Computed values

rhombohedral GeTe3Zr (R-3) by r2SCAN+rVV10 -> unit cell volume (hexagonal axes, 30 atoms) 921.0 Å³, volume per atom 30.70 Å³
hexagonal Ga2Ra (P6/mmm) by DFT (r2SCAN) -> unit cell volume (Z = 1) 91.68 Å³
PdSb2 (Pnnm) by DFT (r2SCAN) -> unit-cell volume (Z = 2) 143.6 Å³
tellurobismuthite (Bi2Te3) by DFT (r2SCAN) -> cell volume V (hexagonal axes, Z = 3) 554.5 Å³, volume per atom 36.97 Å³
trigonal AlMg2Si2 (P-3m1) by DFT (r2SCAN) -> volume of the conventional unit cell (Z = 1) 95.35 Å³, volume per atom 19.07 Å³
tetragonal Cr2F8InLi (I422) by CHGNet 0.3.0 (machine-learned potential) -> conventional cell volume (Z = 2) 298.6 Å³, volume per atom 12.44 Å³
tetragonal N5Ti4 (I4/m) by r2SCAN+SOC -> cell volume (18 atoms) 183.1 Å³
tetragonal F7Fe2K3 (I4/mmm) by DFT (r2SCAN) -> conventional cell volume (24 atoms) 356.6 Å³
tetragonal BaCd18Se36Zn17 (I-4) by HSEsol -> volume of the conventional unit cell (144 atoms) 3673 Å³, volume per atom 25.51 Å³
rhombohedral MgO3Zn2 (R3) by revTPSS -> unit-cell volume (hexagonal axes, 36 atoms) 430.8 Å³, volume per atom 11.97 Å³
monoclinic Al4AsPSb2 (Cm) by hybrid DFT (HSE06) -> volume of the unit cell 403.3 Å³, number of atoms in the cell 16
rhombohedral AlGaO3 (R3c) by DFT-PBEsol -> cell volume (hexagonal axes) 273.1 Å³, number of atoms in the cell 30